DFT results

Na2CsNbO4 (space group I-42m) was studied in DFT-LDA (remark: doubtful: it includes the strain energy of another functional's geometry), where its E_form equals -2.38 eV atom⁻¹.

Within HSE, Ba2TlIO6 (space group R3) (on the lattice of Sr2TlIO6) is found to have a theoretical Eg of 2.46 eV.

Within r2SCAN+rVV10, a (10-10) slab of Ge3TeSe2 (space group P3m1) (terminated by half a plane of GeTe, with GeSe beneath, from the bulk band edges) is found to have a conduction band minimum below the vacuum level of 4.14 eV.

Within r²SCAN, ZrTi2Co (space group P4/mmm) is found to have an unscreened plasma energy of the conduction electrons of 4.13 eV, a lowest of the three principal unscreened plasma energies of 3.58 eV, an energy of the lowest-lying plasmon of 16.20 eV, a Q_LSP (−ε′/ε″) at 633 nm of 0.02, a total solar absorptance of an opaque surface of 39 % and a fraction of daylight transmitted by a 10-nm-thick film of 19 %.

Within mBEEF, WTa3Co7Cu (space group P3m1) is found to have a DOS near EF (about ±0.4 eV) of 0.928 states/eV per atom, a degree of spin polarisation around EF of 3.17 % and a max. atomic spin moment ms of 1.430 μ_B.

Within r2SCAN+rVV10, Ag2MgSiSe4 (space group I-42m) is found to have a Bader partial charge averaged over Ag sites of 0.32 e, a Bader partial charge averaged over Mg sites of 1.65 e, a Bader partial charge averaged over Si sites of 2.21 e and a Bader partial charge averaged over Se sites of -1.13 e.

ScMg3Pt12 (space group P4/mmm) was studied in r²SCAN, where its incompressibility equals 209 GPa.

CoPt (space group P4/nmm) was studied in r2SCAN + SOC, where its MCA constant equals -6.55 MJ/m³, its magnetic anisotropy energy (MAE) equals -1.1 meV per magnetic atom and its μ₀M_spin equals 1.03 T. Experiment gives CoPt (L1_0, P4/mmm) a magnetic anisotropy constant of 4.9 MJ/m³ (300 K, uniaxial Ku) and a saturation magnetisation of 1.01 T.

Within r2SCAN with HSE06 band edges, a V_O center in Nb2O5 (space group P1) (site 1a at 0.86 0.31 0.41) (remark: further charges may be stable) is found to have a transition level ε(2+/1+) measured from the VBM of 2.24 eV.

Within vdW-DF-cx, alpha-GeTe is found to have a mass density of 6.25 g/cm3 and a formation energy with respect to competing phases of -42 meV/atom. As measured, it has a density of 6.19 g/cm³ (298 K).

Within r2SCAN+rVV10, the Fm-3m RbCl(110)/F-43m CdTe(110) interface, lattice match 2 is found to have a W_sep of 0.462 J/m², a shortest interfacial contact distance of 2.69 Å and an interface dipole of -1.58 eV.

An O_As center in CdAlAsSe (space group R3m) (in the growth that favours it most) was studied in r2SCAN+rVV10 with HSE06 band edges, where its formation energy (charge +1, Fermi level at VBM) equals 2.21 eV, its formation energy (charge 0, Fermi level at VBM) equals 3.43 eV and its formation energy (charge -1, Fermi level at VBM) equals 4.35 eV.

Within r2SCAN+rVV10, a neutral V_Ba center in BaS2 (space group C2/c) (Ba-rich) is found to have a total magnetic moment change ΔM of 0.0 μ_B.

Within r²SCAN, HoWO4Cl (space group C2/m) is found to have a C44 of 16.9 GPa, a C55 of 37.1 GPa, a C66 of 2.7 GPa, a C15 of 10.0 GPa, a C25 of -1.0 GPa and a C35 of -4.7 GPa.

Within r²SCAN, Cu2InAl3 (space group P-4m2) is found to have an average QTAIM atomic volume of Cu of 24.1 Å3, an average QTAIM atomic volume of In of 21.4 Å3 and an average QTAIM atomic volume of Al of 10.7 Å3.

Within r²SCAN, Zr2In5 (space group P4/mbm) is found to have a reflectance (λ = 450 nm) of 51 %, a reflectance (λ = 550 nm) of 53 %, a reflectance (λ = 633 nm) of 54 % and a reflectance (λ = 650 nm) of 55 %.

CoAu2Zn5 (space group I4/mmm) was studied in GGA-PBEsol (remark: without LO-TO splitting), where its highest optical phonon frequency at Γ equals 213 cm⁻¹.

Within HSE06 + SOC, holes in BaSb2F12 (space group P-1) (remark: The holes are so heavy that they may hop rather than move in bands, which the calculation assumes) is found to have a S (300 K, doping 1e+18 cm⁻³) of 809 μV/K, a S (300 K, doping 1e+19 cm⁻³) of 611 μV/K, a S (300 K, doping 1e+20 cm⁻³) of 413 μV/K and a S (300 K, doping 1e+21 cm⁻³) of 217 μV/K.

Within r²SCAN, Ca3Zn3In (space group C2/m) is found to have a Vzz(In) of 9.26 ×10²¹ V/m², an electric field gradient asymmetry η at the indium nucleus of 0.60, a size of the In NMR quadrupolar coupling CQ of 173 MHz and a highest In NQR frequency of 28.0 MHz.

CuNi2O4 (space group Fd-3m) was studied in r2SCAN+U, where its 3d-projected electron count per Cu site in the occupied bands equals 9.2, its DOS-weighted average of E − EF over occupied Cu 3d states equals -2.60 eV, its 3d-projected electron count per Ni site in the occupied bands equals 8.1, its DOS-weighted average of E − EF over occupied Ni 3d states equals -3.66 eV, its 2p-projected electron count per O site in the occupied bands equals 5.0 and its DOS-weighted average of E − EF over occupied O 2p states equals -4.22 eV.

Within r²SCAN, a (001) slab of FeAl6 (space group Cmcm) (terminated by half a plane of Al, with 2 Al beneath) is found to have an electron work function of 4.26 eV.

Within r2SCAN+rVV10, LaTeCl (space group P4/nmm) (remark: without LO-TO splitting) is found to have a highest optical phonon frequency at Γ of 241 cm⁻¹.

AlAsO4 (space group I-4) was studied in Boltzmann equation in r2SCAN, where its proportion of κL due to wave-like phonon tunnelling at room temperature (Boltzmann equation, r2SCAN) equals 2.91 %, its ratio of largest to smallest principal lattice thermal conductivity at room temperature from the phonon Boltzmann equation at the r²SCAN level equals 1.55, its smallest eigenvalue of the κL tensor at room temperature (r2SCAN-BTE) equals 5.42 W/m·K, its ⟨Γ/ω⟩ (phonon BTE, r2SCAN, 300 K) equals 2.50 %, its κl,avg (300 K, phonon BTE, r2SCAN) equals 7.40 W/m·K and its average lattice thermal conductivity at room temperature for a grain size of 20 nm (r2SCAN) equals 4.1 W/m·K.

Within r2SCAN+rVV10, C9H15ClN2O3 (space group P21) is found to have a C44 of 5.2 GPa, a C55 of 2.7 GPa, a C66 of 9.2 GPa, a C15 of 0.4 GPa, a C25 of -0.5 GPa and a C35 of 2.1 GPa.